First-principles data

With r2SCAN, we obtain for BaSr2Ag2 (P4/mbm, tetragonal) a wavelength of the reflectance dip of 680 nm and a reflectivity at the dip of 59 %. Calculations on KTaN2 (I-42d, tetragonal) with r2SCAN yield an energy above the convex hull of 7 meV/atom, an atomisation energy per atom of 5.71 eV per atom, a ρ_calc of 5.61 g/cm^3 and an E_form (SOC) of -1.110 eV per atom. With TASK, we obtain for BaCuPSe4 (I-4, tetragonal) an effective mass of electrons of 2.00 m_e. With HSE06, we obtain for Ge3Sb2O9 (P6_3/m, hexagonal) a theoretical minimum vertical gap between the valence and conduction bands of 4.81 eV, a theoretical band-gap energy (incl. SOC) of 4.46 eV and a theoretical spin-orbit-corrected direct band-gap energy of 4.80 eV. With r²SCAN+rVV10 with HSE06 band edges, we obtain for W vacancy in 2H-WSe2 (P63/mmc) (in the growth that favours it most) a formation energy (charge +2, Fermi level at VBM) of 4.33 eV, a formation energy (charge +1, Fermi level at VBM) of 3.69 eV, a formation energy (charge 0, Fermi level at VBM) of 3.67 eV, a formation energy (charge -1, Fermi level at VBM) of 4.18 eV, a formation energy (charge -2, Fermi level at VBM) of 5.10 eV and a formation energy (charge -3, Fermi level at VBM) of 6.58 eV. Calculations on a native S interstitial (S_{i}) in zirconium disulfide (P6_3mc, hexagonal) with r²SCAN+rVV10 with HSE06 band edges yield a (0/2+) charge transition level above the VBM of 0.63 eV, a (0/2+) charge transition level below the CBM of 1.16 eV, a (2-/0) charge transition level above the VBM of 1.69 eV and a (2-/0) charge transition level below the CBM of 0.09 eV. With r²SCAN+U, we obtain for Mg30NiTiO32 (P4/mmm, tetragonal) an energy above the convex hull of 49 meV/atom and a ρ_calc of 3.73 g/cm^3. Calculations on Be2PoTe(110) surface (Pna2_1, orthorhombic) with r²SCAN+rVV10 yield a γ_surf of 0.5 J m-2. Calculations on a substitutional Hg impurity at the Na site (Hg_{Na}) (site 1 of 2) in Na2LiIrCl6 (R3, rhombohedral) (1 out of 8) with r2SCAN yield a lattice parameter a of 6.463 Å, a cell length c of 20.22 Å, an average distance from the impurity site to the 6 nearest atoms of 2.959 Å and a relative variation of the volume per atom of 2.861 %. With HSE06, we obtain for a neutral vacancy on the P sublattice (V_{P}) (site 2 of 3) in In8P3As5 (R3m, rhombohedral) (48-atom host supercell) (remark: doubtful: the moment doesn't fit the electron count, so bands are partly filled on this k-mesh) a theoretical E_gap (HOMO-LUMO) of 0.000 eV, a total spin moment ms of the cell of 0.501 μ_B and a highest spin magnetic moment among all atomic sites of 0.081 μ_B. With r²SCAN + spin-orbit coupling, we obtain for hole carriers in MgTa2S4 (Imm2, orthorhombic) (remark: The undoped crystal's own electrons and holes change the coefficient by 10 μV/K or more up to 10¹⁸ per cm³ at 300 K, up to 10¹⁹ at 600 K and up to 10²⁰ at 900 K, and the second set's often at heavier doping and lower temperature too. Those values, of which some even have their sign reversed, hang on the gap, and on giving electrons and holes the same relaxation time. r2SCAN usually makes a gap too narrow. HSE06 gives these bands a gap of 0.48 eV) a maximum PF/τ at 300 K with a Seebeck coefficient of at least 100 μV/K in magnitude of 3.5 ×10¹⁰ W/(m K² s), a maximum PF/τ at 600 K with a Seebeck coefficient of at least 100 μV/K in magnitude of 14 ×10¹⁰ W/(m K² s) and a maximum PF/τ at 900 K with a Seebeck coefficient of at least 100 μV/K in magnitude of 32 ×10¹⁰ W/(m K² s). With r²SCAN+rVV10, we obtain for a-Ge27Si22Sb12Se39 (remark: a learned potential made the glass) an isochoric specific heat capacity from harmonic phonons at 500 K of 0.339 J g⁻¹ K⁻¹ and an isochoric specific heat capacity from harmonic phonons at 600 K of 0.342 J g⁻¹ K⁻¹. Calculations on WTe3 (P2_1/c, monoclinic) with r²SCAN+rVV10 yield an elastic constant C46 of -14.0 GPa. Calculations on a neutral vacancy on the Sc sublattice (V_{Sc}) (site 3 of 6) in MgSc3N (P1, triclinic) (30-atom host supercell) with HISS yield a mean density of states in a window of roughly ±0.4 eV centred on EF of 0.622 states/eV per atom. With r2SCAN, we obtain for CuAl3As2Se2 (P-4m2, tetragonal) a theoretical bandgap energy of 1.4 eV. Calculations on Sc2Pd3In2 (R-3m, rhombohedral) with MACE-MPA-0 (machine-learned potential) yield an atomic volume of 19 Å³/atom. With r²SCAN+rVV10, we obtain for a-Si0.81La0.19O1.482N0.282 (remark: a learned potential made the glass) a density d of 3.30 g/cm^3. With HSE06 + spin-orbit coupling, we obtain for electrons in ZrVO4F (C2/m) a S (600 K, doping 1e+18 cm⁻³) of -649 uV/K, a S (600 K, doping 1e+19 cm⁻³) of -451 uV/K, a S (600 K, doping 1e+20 cm⁻³) of -257 uV/K and a S (600 K, doping 1e+21 cm⁻³) of -89 uV/K. With r²SCAN+U, we obtain for manganese selenate (Pmn2_1, orthorhombic) a heat of formation of -1.3 eV per atom. With r2SCAN, we obtain for copper oxyselenite (P2_1/c, monoclinic) a hole mass 6° off the a-axis of 8.6 m_e, a hole effective mass at 6 degrees from the direction perpendicular to the ab plane of 21 m_e and a hole effective mass along [010] of 33 m_e. Calculations on ZrCrSi2 (Immm) with r2SCAN yield a closest Si–Si contact distance of 2.37 Å, a shortest Cr–Si bond length of 2.39 Å and a shortest Zr–Si bond length of 2.77 Å. With derived from HSE06, and from the study of doping limits (r²SCAN, against HSE06's band edges), we obtain for MgAl2SiN4 (I-42m) a width of the Fermi-level window between the doping limits of 2.52 eV. With r²SCAN shifted to the HSE06 gap, we obtain for yttrium borate (Pnma, orthorhombic) a n∞ of 1.74, an optical permittivity ε_opt of 3.03, an index of refraction at 589 nm of 1.76, a long-wavelength refractive-index anisotropy of 0.047, an optical birefringence at 589 nm of 0.049 and a constringence of 60. Calculations on Sc4Hf3TiN8 (R-3m, rhombohedral) with r2SCAN yield a real relative permittivity (n² − k²) at 633 nm of -4.4 and an ε″(633 nm) of 1.5.